Computed values

Q: What does r2SCAN meta-GGA give for YCoB2 in Pnma, #62?
A: The rms displacement u_rms of Y along [100] at T = 298 K is 0.058 Å, the b-axis RMS displacement of Y at 298 K is 0.062 Å, the rms displacement of Y along c at 298 K is 0.058 Å, the rms displacement u_rms of Co along [100] at T = 298 K is 0.063 Å, the b-axis RMS displacement of Co at 298 K is 0.062 Å and the rms displacement of Co along c at 298 K is 0.063 Å.

Task: estimate the r2SCAN meta-GGA result for olivine-type NaSmGeO4.
Answer: rms displacement u_rms of Na along [100] at T = 298 K 0.120 Å, b-axis RMS displacement of Na at 298 K 0.110 Å, rms displacement of Na along c at 298 K 0.106 Å, rms displacement u_rms of Sm along [100] at T = 298 K 0.071 Å, b-axis RMS displacement of Sm at 298 K 0.072 Å and rms displacement of Sm along c at 298 K 0.077 Å

Q: What does r2SCAN+rVV10 give for BaSrGaGeN in P21/m?
A: The rms displacement u_rms of Ga along [100] at T = 298 K is 0.089 Å, the b-axis RMS displacement of Ga at 298 K is 0.090 Å, the rms displacement of Ga along c at 298 K is 0.105 Å, the rms displacement u_rms of Ge along [100] at T = 298 K is 0.097 Å, the b-axis RMS displacement of Ge at 298 K is 0.086 Å and the rms displacement of Ge along c at 298 K is 0.116 Å.

Task: estimate the r2SCAN meta-GGA result for SiS2 (silicon disulfide) in Pna21, #33.
Answer: rms displacement u_rms of Si along [100] at T = 298 K 0.091 Å, b-axis RMS displacement of Si at 298 K 0.096 Å, rms displacement of Si along c at 298 K 0.088 Å, rms displacement u_rms of S along [100] at T = 298 K 0.122 Å, b-axis RMS displacement of S at 298 K 0.107 Å and rms displacement of S along c at 298 K 0.103 Å

Q: What does r2SCAN meta-GGA give for Hf3GeN2 in P63/mmc, #194?
A: The rms displacement of Hf along c at 298 K is 0.060 Å, the Hf RMS displacement ⊥ c at 298 K is 0.057 Å, the rms displacement of Ge along c at 298 K is 0.057 Å, the Ge RMS displacement ⊥ c at 298 K is 0.111 Å, the rms displacement of N along c at 298 K is 0.067 Å and the N RMS displacement ⊥ c at 298 K is 0.063 Å.

Task: estimate the r2SCAN meta-GGA result for Sc3Cu4Si4 in Immm, #71.
Answer: rms displacement u_rms of Si along [100] at T = 298 K 0.068 Å, b-axis RMS displacement of Si at 298 K 0.078 Å and rms displacement of Si along c at 298 K 0.071 Å

Q: What does r2SCAN+rVV10 give for Na(H3PO4)(HSO4) in P21?
A: The rms displacement u_rms of Na along [100] at T = 298 K is 0.130 Å, the b-axis RMS displacement of Na at 298 K is 0.137 Å, the rms displacement of Na along c at 298 K is 0.174 Å, the rms displacement u_rms of H along [100] at T = 298 K is 0.177 Å, the b-axis RMS displacement of H at 298 K is 0.175 Å and the rms displacement of H along c at 298 K is 0.182 Å.

Q: What does r2SCAN meta-GGA give for AgCrSnSe2S2 in Imm2?
A: The rms displacement u_rms of Sn along [100] at T = 298 K is 0.106 Å, the b-axis RMS displacement of Sn at 298 K is 0.091 Å, the rms displacement of Sn along c at 298 K is 0.093 Å, the rms displacement u_rms of Se along [100] at T = 298 K is 0.093 Å, the b-axis RMS displacement of Se at 298 K is 0.094 Å and the rms displacement of Se along c at 298 K is 0.092 Å.

Q: What does r2SCAN meta-GGA give for triclinic potassium gadolinium molybdate?
A: The rms displacement u_rms of Mo along [100] at T = 298 K is 0.084 Å, the b-axis RMS displacement of Mo at 298 K is 0.090 Å, the rms displacement of Mo along c at 298 K is 0.093 Å, the rms displacement u_rms of O along [100] at T = 298 K is 0.110 Å, the b-axis RMS displacement of O at 298 K is 0.111 Å and the rms displacement of O along c at 298 K is 0.117 Å.

Q: What does r2SCAN+U give for orthorhombic thulium orthochromite?
A: The rms displacement u_rms of O along [100] at T = 298 K is 0.067 Å, the b-axis RMS displacement of O at 298 K is 0.073 Å and the rms displacement of O along c at 298 K is 0.069 Å.

Q: What does r2SCAN meta-GGA give for Ba2CdB6O12 in R-3, #148?
A: The rms displacement of O along c at 298 K is 0.152 Å and the O RMS displacement ⊥ c at 298 K is 0.088 Å.

Q: What does r2SCAN+U give for Sr3CaCoO6 in R-3c, #167?
A: The rms displacement of O along c at 298 K is 0.075 Å and the O RMS displacement ⊥ c at 298 K is 0.081 Å.

Q: What does r2SCAN meta-GGA give for orthorhombic Gd2TiO5?
A: The rms displacement u_rms of O along [100] at T = 298 K is 0.094 Å, the b-axis RMS displacement of O at 298 K is 0.081 Å and the rms displacement of O along c at 298 K is 0.091 Å.

Q: What does r2SCAN+U give for Mn3(PO4)2 (manganese(II) phosphate) in P21/c, #14?
A: The rms displacement u_rms of Mn along [100] at T = 298 K is 0.098 Å, the b-axis RMS displacement of Mn at 298 K is 0.102 Å, the rms displacement of Mn along c at 298 K is 0.090 Å, the rms displacement u_rms of P along [100] at T = 298 K is 0.073 Å, the b-axis RMS displacement of P at 298 K is 0.072 Å and the rms displacement of P along c at 298 K is 0.079 Å.

Q: What does r2SCAN+U+rVV10 give for V2Te2O7F2 in P-1, #2?
A: The rms displacement u_rms of V along [100] at T = 298 K is 0.081 Å, the b-axis RMS displacement of V at 298 K is 0.108 Å, the rms displacement of V along c at 298 K is 0.082 Å, the rms displacement u_rms of Te along [100] at T = 298 K is 0.088 Å, the b-axis RMS displacement of Te at 298 K is 0.111 Å and the rms displacement of Te along c at 298 K is 0.093 Å.

Task: estimate the r2SCAN meta-GGA result for Li2MgBr4 in Cmmm, #65.
Answer: rms displacement u_rms of Li along [100] at T = 298 K 0.193 Å, b-axis RMS displacement of Li at 298 K 0.198 Å, rms displacement of Li along c at 298 K 0.184 Å, rms displacement u_rms of Mg along [100] at T = 298 K 0.141 Å, b-axis RMS displacement of Mg at 298 K 0.127 Å and rms displacement of Mg along c at 298 K 0.119 Å